Simulation summary

| compound | space group | system | functional | remark | result |
|---|---|---|---|---|---|
| Cs2RbGe2Br7 | C2/m | interstitial Br | r2SCAN+rVV10 with HSE06 band edges | further charges may be stable | transition level above valence band (0/-1) 0.21 eV; transition level below conduction band (0/-1) 1.56 eV |
| non-crystalline InGaZnO4 | - | rhenium substituting for gallium (Re_Ga), ⟨…⟩ over sites | DFT-HSE06 | this method failed its lab check; a learned potential made the glass; only 2 of 6 sites gave a value | transition level above valence band (0/-1) 3.12 eV; transition level below conduction band (0/-1) -0.43 eV; transition level above valence band (+1/-1) 3.09 eV; transition level below conduction band (+1/-1) -0.40 eV |
| CaBi6V4O20 | P-1 | O vacancy, site 2i at 0.06 0.81 0.42 | DD-RSH-CAM | further charges may be stable | transition level above valence band (+2/+1) 2.96 eV; transition level above valence band (+1/0) 4.57 eV |
| baddeleyite-type HfO2 | - | Ti–Si complex (Ti_Hf–Si_Hf) | DFT-HSE06 | some electrons of Si_Hf–Ti_Hf(-3) may be the host's own; Si_Hf–Ti_Hf(-4) may not be converged | transition level above valence band (-3/-4) 5.57 eV; transition level below conduction band (-3/-4) 0.11 eV |
| Ga2O3 | Pbcn | interstitial Li | r2SCAN with HSE06 band edges | - | transition level above valence band (+1/0) 4.28 eV; transition level below conduction band (+1/0) 0.01 eV |
| monoclinic InSe | - | interstitial H atom (H_i) | r2SCAN+rVV10 with HSE06 band edges | - | transition level above valence band (+1/-1) 0.95 eV; transition level below conduction band (+1/-1) 0.62 eV |
| KNaS | Pnma | substitutional P impurity at the S site (P_S) | r2SCAN with HSE06 band edges | - | transition level above valence band (+3/+1) 0.50 eV; transition level below conduction band (+3/+1) 3.11 eV; transition level above valence band (+1/0) 0.69 eV; transition level below conduction band (+1/0) 2.92 eV; transition level above valence band (0/-1) 2.10 eV; transition level below conduction band (0/-1) 1.52 eV |
| a-Si33.33O66.67 | - | electrons trapped by the film itself, site-to-site average | DFT-HSE06 | this method failed its lab check; a learned potential made the glass; HSE06 spreads holes too much in silica | transition level above valence band (-1/-2) 6.70 eV; transition level below conduction band (-1/-2) 0.80 eV; transition level above valence band (0/-2) 7.19 eV; transition level below conduction band (0/-2) 0.30 eV |